MgFeGa [Pnma, no. 62] was studied in r2SCAN, where its crystal density equals 5.38 g/cm³, its energy relative to competing phases equals 18 meV/atom, its cohesive energy Ec equals 3.20 eV per atom and its density of states at the Fermi level equals 0.41 per eV per atom.

CsSnTaS5 [P-1, no. 2] was studied in r2SCAN+rVV10, where its Bader volume averaged over Cs sites equals 37.7 Å³, its Bader volume averaged over Sn sites equals 17.3 Å³, its Bader volume averaged over Ta sites equals 12.3 Å³ and its Bader volume averaged over S sites equals 30.6 Å³.

Rb6CaO4 [P6_3mc, no. 186] was studied in r2SCAN + spin-orbit coupling, where its spin splitting ΔEVB equals 0.00 meV and its conduction-band spin splitting Δc equals 0.00 meV.

Sr2CrO3Br [P4/nmm, no. 129] was studied in r2SCAN+U+rVV10, where its cv at 298 K equals 0.416 kJ/(kg K).